Computed values

rhombohedral Hf4N5Sc in R-3m, dilute-limit Sb incorporation by r2SCAN meta-GGA → heat of solution of Sb 5.24 eV, heat of solution of Sb at saturation 5.24 eV, change of volume by one atom of Sb 6.6 Å³